| formula | symmetry | functional | remark | result |
|---|---|---|---|---|
| CsAlBr4 | Pnma | r2SCAN+rVV10 | elastically unstable | elastic stiffness constant C44 3.7 GPa; elastic stiffness constant C55 7.3 GPa; elastic stiffness constant C66 -0.5 GPa |
| hexagonal Cs3V2Cl9 | No. 194 | r2SCAN+U+rVV10 | - | elastic shear modulus 8.6 GPa; Young's modulus 22.0 GPa; Poisson's ratio 0.28; crystallographic density Dx 3.43 g/cm^3; inverse volume compressibility 16.6 GPa; universal anisotropy 0.39 |